Calculated properties

SevenNet-0 (machine-learned potential) gives GaCo₄Lu (space group F4̄3m, No. 216) a conventional cell volume of 322.9 Å³ and a number of atoms in the cell of 24.